{"compound": "GaAlPSb", "space_group": "Pmm2", "method": "PET-OMat-S (machine-learned potential)", "G_VRH [GPa]": 35.83, "Young's modulus (Voigt–Reuss–Hill average) [GPa]": 89.37, "VRH Poisson's ratio": 0.247, "estimated Vickers hardness (empirical correlation) [GPa]": 5.411, "longitudinal wave speed cL in a polycrystal [km/s]": 5.096, "polycrystalline shear wave velocity [km/s]": 2.954}
{"compound": "graphite (carbon)", "space_group": "P63/mmc", "method": "rev-vdW-DF2", "G_VRH [GPa]": 111.7, "Young's modulus (Voigt–Reuss–Hill average) [GPa]": 272.2, "elastic stiffness coefficient c11 [GPa]": 1055, "elastic stiffness coefficient c12 [GPa]": 199.0, "elastic stiffness coefficient c13 [GPa]": -4.39, "elastic stiffness coefficient c33 [GPa]": 43.95, "experiment": "shear modulus = 9.7 GPa (graphite, polycrystal, 298 K, isotropic graphite, extrapolated to zero porosity), Young's modulus = 1000 GPa (graphite, single crystal, whisker, tensile modulus along whisker axis), C11 = 1109 GPa (graphite), C12 = 180 GPa (graphite, single crystal, 293 K), C13 = 15 GPa (graphite, velocity of sound), C33 = 36.5 GPa (graphite, velocity of sound)"}
{"compound": "2H-indium monoarsenide", "method": "PET-MAD-S 1.6+D3(BJ) (machine-learned potential)", "G_VRH [GPa]": 26.22, "Young's modulus (Voigt–Reuss–Hill average) [GPa]": 68.39, "elastic stiffness coefficient c11 [GPa]": 95.28, "elastic stiffness coefficient c12 [GPa]": 44.34, "elastic stiffness coefficient c13 [GPa]": 32.62, "elastic stiffness coefficient c33 [GPa]": 114.4, "experiment": "InAs (F-43m): shear modulus = 30.5 GPa (isotropic average), Young's modulus = 76 GPa (polycrystal)"}
{"compound": "ordered ZrS1.25Se0.75", "space_group": "Cm", "method": "SevenNet-0 (machine-learned potential)", "G_VRH [GPa]": 16.70, "Young's modulus (Voigt–Reuss–Hill average) [GPa]": 42.22, "VRH Poisson's ratio": 0.264, "longitudinal wave speed cL in a polycrystal [km/s]": 3.511, "polycrystalline shear wave velocity [km/s]": 1.988, "Debye temperature (elastic) [K]": 225.2}